Simulation summary

According to DFT (PBE), K3BP2 [Immm] has a calculated min. direct gap of 1.91 eV.